Computed values

HSE06 run on EuBN₂ (space group R-3c, rhombohedral) finished: computed minimum direct energy gap = 1.60 eV
r2SCAN run on Cu3TaSe2S2 (space group Cmm2) finished: computed minimum direct energy gap = 2.33 eV
r²SCAN+U run on MnFeF₅ (space group C2/c, monoclinic) finished: computed minimum direct energy gap = 1.73 eV
BLYP run on CdI2-type magnesium iodide (remark: it relaxed far from the starting structure) finished: computed minimum direct energy gap = 3.79 eV
HSE06 run on SrBiSe₃ (space group P2₁2₁2₁, orthorhombic) finished: computed minimum direct energy gap = 0.94 eV
r²SCAN+rVV10 run on Rb₂Li₂PaTe₄ (space group C2/m, monoclinic) finished: computed minimum direct energy gap = 0.87 eV, computed SOC-corrected band gap = 0.72 eV
HSE06 run on LiCuF₂ (space group R-3m, rhombohedral) finished: computed minimum direct energy gap = 4.65 eV, computed SOC-corrected band gap = 3.61 eV
HSE06 run on Pd2OF2 (space group P1) finished: computed minimum direct energy gap = 1.50 eV, computed SOC-corrected band gap = 1.28 eV, computed Eg^dir (with SOC) = 1.48 eV
HSE06+D3 run on ordered CdTe₀.₂S₀.₈ (space group I-4, tetragonal) finished: computed minimum direct energy gap = 1.97 eV, computed SOC-corrected band gap = 1.86 eV, calculated density = 5.21 g cm⁻³, decomposition energy ΔEd (compound minus competing phases) = 15 meV per atom; vs expt.: CdTe0.2S0.8 (alloy, wurtzite, P63mc): optical gap 2.0 eV (film, direct allowed transition, optical transmission)
HSE06 run on AgMoTeO₆ (space group P-31c, trigonal) finished: computed minimum direct energy gap = 1.71 eV
HSE06 run on ordered BeI₁.₅Cl₀.₅ (space group Cm, monoclinic) finished: computed minimum direct energy gap = 5.44 eV, computed SOC-corrected band gap = 5.02 eV, computed Eg^dir (with SOC) = 5.19 eV
HSE06 run on Tl3BiPu2Se6 (space group C2/m) finished: computed minimum direct energy gap = 1.45 eV
HSE06 run on Pb₇Mn₂Si₆O₂₁ (space group R-3, rhombohedral) finished: computed minimum direct energy gap = 3.87 eV
HSE06 run on FeScTeO₆ (space group P4₂nm, tetragonal) finished: computed minimum direct energy gap = 3.30 eV, computed SOC-corrected band gap = 3.27 eV
HSE06 run on alpha-BeCl2 (space group Ibam) finished: computed minimum direct energy gap = 7.73 eV
HSE06 run on tavorite-type iron fluorosulfate (space group P-1, triclinic) finished: computed minimum direct energy gap = 3.81 eV
HSE06 run on magnesium silicide (space group Fm-3m, cubic) finished: computed minimum direct energy gap = 2.54 eV, computed SOC-corrected band gap = 0.55 eV; vs expt.: smallest direct gap 2.17 eV, band gap 0.77 eV (cubic)
HSE06 run on CaWF₅ (space group P2₁/c, monoclinic) finished: computed minimum direct energy gap = 3.24 eV
r2SCAN run on Bi7Ru3O18 (space group Cm) finished: computed minimum direct energy gap = 0.64 eV, computed SOC-corrected band gap = 0.34 eV
HSE06 run on Ca₃Mg₂Cu₂Sb₄ (space group P-3m1, trigonal) finished: computed minimum direct energy gap = 1.62 eV, computed SOC-corrected band gap = 0.44 eV, computed Eg^dir (with SOC) = 1.45 eV
HSE06 run on Rb3K3SrI8 (space group R-3m) finished: computed minimum direct energy gap = 5.06 eV, computed SOC-corrected band gap = 4.71 eV, computed Eg^dir (with SOC) = 4.71 eV
HSE06 run on BaCuF₆ (space group P-1, triclinic) finished: computed minimum direct energy gap = 2.08 eV
HSE06 run on Ba3CaS4 (space group P4/mmm) finished: computed minimum direct energy gap = 3.02 eV, computed SOC-corrected band gap = 2.98 eV
r²SCAN+rVV10 run on Ag₂S₃ (space group Fdd2, orthorhombic) finished: computed minimum direct energy gap = 1.01 eV
HSE06 run on C₅H₆CoO₄ (space group P2/c, monoclinic) finished: computed minimum direct energy gap = 5.19 eV
r2SCAN run on Sr₄CoFeN₄ (space group P2₁/m, monoclinic) finished: computed minimum direct energy gap = 0.81 eV
HSE06 run on Zn₂TeO₅ (space group C2/c, monoclinic) finished: computed minimum direct energy gap = 3.27 eV
HSE06 run on potassium metaantimonate (space group Fd-3m, cubic) finished: computed minimum direct energy gap = 3.52 eV
r²SCAN+U run on MgFeAlCr3O8 (space group P1) finished: computed minimum direct energy gap = 2.48 eV
HSE06 run on C₄H₁₅N₅O₅S (space group P-1, triclinic) finished: computed minimum direct energy gap = 5.83 eV, computed SOC-corrected band gap = 5.79 eV
HSE06 run on SrTeF6 (space group C2/m) finished: computed minimum direct energy gap = 5.03 eV, computed SOC-corrected band gap = 4.70 eV, computed Eg^dir (with SOC) = 4.78 eV
HSE06 run on C₁₀H₁₈ (space group P2₁/c, monoclinic) finished: computed minimum direct energy gap = 6.10 eV, computed SOC-corrected band gap = 5.88 eV